First-principles data

We ran HSE06 hybrid DFT on LuFrTe2 (P63/mmc) and found that its lattice constant a is 4.486 Å, its lattice constant c is 18.03 Å, its density is 6.905 g/cm³ and its mean distance to the nearest neighbour is 3.268 Å.

We ran r2SCAN meta-GGA on Ir2CaBa3O9(01-12) surface (P-3m1) (outermost layer half a plane of O, subsurface BaIr) and found that its tensile surface stress averaged over directions is 0.3 N/m.

We ran r2SCAN meta-GGA on GaPtPa (F-43m) and found that its shear modulus is 36 GPa and its Young's modulus is 100 GPa.

When the (110) surface of Hg2Ge2As3P (C2) (ending in Hg over As) is calculated with r²SCAN+rVV10, the work function is 3.49 eV.

We ran r²SCAN+rVV10 on C15H16N2 (P-1) and found that its shear modulus is 5.0 GPa, its Young's modulus is 13.2 GPa, its Poisson ratio is 0.31, its density is 1.28 g/cm³, its hydrostatic bulk modulus is 11.1 GPa and its universal anisotropy index is 2.0.

We ran r²SCAN+rVV10 on KCmGeS4 (P21) and found that its electron mass (along b) is 0.74 m_e, its electron mass (at 5° from a) is 1.8 m_e and its electron mass (at 5° from the normal to the ab plane) is 10 m_e.

When AlFe(001) surface (Imma) (16.3-Å-thick slab) is calculated with r2SCAN meta-GGA, the net magnetic moment is 1.17 μB per atom.

When CoIrV (P63/mmc) (+0.75% biaxial strain parallel to (0001)) is calculated with MACE-MPA-0 (machine-learned potential), the lowest optical phonon at the zone centre (negative if imaginary) is 85.37 cm⁻¹.

When Zn5Lu2Ba3O11 (F-43m) is calculated with r2SCAN meta-GGA, the mean Bader basin volume (Ba) is 24.2 Å³, the mean Bader basin volume (Lu) is 11.6 Å³, the mean Bader basin volume (Zn) is 10.4 Å³ and the mean Bader basin volume (O) is 14.2 Å³.

When the Sn–Sn complex (Sn_In–Sn_In) in CuAu-I ordered In0.5Ga0.5As (ordered alloy phase) is calculated with HSE06 hybrid DFT (remark: Sn_In–Sn_In(+2) can rearrange into a lower defect), the net spin moment (charge +2) is 0 μB.

When PtPd2Nb (Pmmn) is calculated with r2SCAN meta-GGA, the permittivity at 633 nm (ε1) is 11 and the permittivity at 633 nm (ε2) is 30.

We ran r²SCAN shifted to the HSE06 gap on melilite-type MgEu2Si2O7 and found that its refractive index at long wavelengths is 1.73, its electronic permittivity is 2.99, its refractive index at 589 nm is 1.80, its birefringence at long wavelengths is 0.010, its birefringence at 589 nm is 0.004 and its onset of direct absorption at 1 per μm is 2.31 eV.